{"formula": "Cr1 O7 P2 Tl1", "sg": "P21/c", "xc": "r2SCAN+U", "maximum local spin magnetic moment μ_spin within a sphere [Bohr magnetons]": 2.41, "energy of the lowest competing magnetic order relative to the lowest altermagnetic order [meV per magnetic atom]": -0.9}
{"formula": "Ag1 Mg1 O6 Se2", "sg": "C2/m", "xc": "DFT (r2SCAN)", "conduction-band effective mass along b [m0]": 1.3, "me* (12° from c*) [m0]": 23, "effective mass of electrons at an angle of 12° to the crystallographic a axis [m0]": 35}
{"formula": "AgAuN4Te2", "sg": "P-1", "case": "+1.5% uniaxial strain along [010], other dimensions held", "xc": "r2SCAN+D3(BJ)", "minimum optical phonon frequency ω_min at the Γ point (imaginary modes negative) [1/cm]": 36.16}
{"formula": "C15H12Br2O", "sg": "Cc", "xc": "hybrid DFT (HSE06)", "theoretical minimum direct band gap [eV]": 3.88, "theoretical E_gap with SO coupling [eV]": 3.85}